Calculated properties

The (100) surface of CdZn4Se4Te [I-4m2] (8.2 Å film) was studied in HSE06, where its surface electron affinity (EA) equals 3.56 eV.